[PET-OMat, quasi-harmonic to first order, on a structure that the potential relaxed and DFT didn't] orthorhombic B₆Lu₂Ni₃ in Cmmm: orientationally averaged coefficient of linear thermal expansion α at room temperature from a machine-learned interatomic potential = 7.5 ppm/K, average linear CTE (300–1000 K, MLIP) = 9.0 ppm/K, thermodynamic Grüneisen parameter at room temperature computed with a machine-learned interatomic potential = 1.43, MLIP-predicted isochoric thermal pressure coefficient at room temperature = 4.28 MPa/K, MLIP-predicted coefficient of thermal expansion α_a at room temperature = 4.6 ppm/K, coefficient of thermal expansion in the b direction at room temperature calculated with a machine learning interatomic potential = 3.8 ppm/K
[r2SCAN] bct Sn in I4/mmm: Debye temperature from elastic constants = 95.99 K [observed: Sn (phase not stated): Debye temperature = 195 K (calorimetric, low temperature)]
[r2SCAN] monoclinic As₂Ir₃P₄ in P2₁/c: elastic shear modulus = 132 GPa, elastic modulus (E) = 323 GPa
[r2SCAN+rVV10] Ca2Mg(PO4)2·2H2O in P-1: ρ = 3.01 g/cm³, signed distance to the hull of all other phases (positive above) = -12 meV/atom, cohesive energy = 5.18 eV per atom [observed: density = 2.955 g/cm³ (collinsite, single crystal, calculated from X-ray cell)]